First-principles data

At the r2SCAN meta-GGA level, HfTi3N4 [Cmmm, No. 65] shows a percent change in lattice parameter a per 1% change in volume of 0.33, a percent change in lattice parameter b per 1% change in volume of 0.32 and a percent change in lattice parameter c per 1% change in volume of 0.34.